Crystal; Space group; Method; Result
LaSbTe; #62; rev-vdW-DF2; "conventional cell volume 371.3 Å³; number of atoms in the cell 12; volume per atom 30.94 Å³"
GaAl3YSr; #160; SevenNet-l3i5 (machine-learned potential); unit cell volume (hexagonal axes, 18 atoms) 389.7 Å³